DFT results

Formula	Space group	Theory	Result
YAgS$_{2}$	P3m1, #156	PET-MAD-S 1.6+D3(BJ) (machine-learned potential)	conventional cell volume 91.91 Å³; number of formula units Z 1
VTaNbC$_{3}$	Cm, #8	DFT-PBEsol	conventional cell volume 123.2 Å³; number of formula units Z 2
Mn$_{4}$FeGe	I4$_{1}$/amd, #141	DFT-r2SCAN	conventional cell volume 320.4 Å³; number of atoms in the cell 24; volume per atom 13.35 Å³
Zr$_{3}$Co$_{2}$Ga$_{4}$	C2/m, #12	DFT-r2SCAN	conventional cell volume (Z = 2) 301.5 Å³
Hg$_{2}$SnGeP$_{4}$	I$\bar{4}$, #82	vdW-DF-C09	conventional cell volume 382.5 Å³; number of formula units Z 2
double perovskite Sr$_{2}$InIrO$_{6}$	-	DFT-r2SCAN	conventional cell volume (Z = 2) 262.8 Å³; volume per atom 13.14 Å³
Mo6GeSi	Pm-3	TM	conventional cell volume 118.2 Å³; number of atoms in the cell 8; volume per atom 14.78 Å³
Co$_{4}$BP	P$\bar{6}$, #174	DFT-r2SCAN	conventional cell volume 173.9 Å³; number of atoms in the cell 18
copper metaphosphate (CuP$_{2}$O$_{6}$)	C2/c, #15	r2SCAN+U	conventional cell volume 407.2 Å³; number of formula units Z 4
RuGe	Pnma, #62	DFT-PBEsol	conventional cell volume (Z = 4) 115.9 Å³
naquite (iron monosilicide)	-	PBE+SOC	conventional cell volume (Z = 4) 88.04 Å³; volume per atom 11.00 Å³
sodium tetrachlorozincate (Na$_{2}$ZnCl$_{4}$)	I$\bar{4}$, #82	r2SCANh	conventional cell volume (14 atoms) 410.3 Å³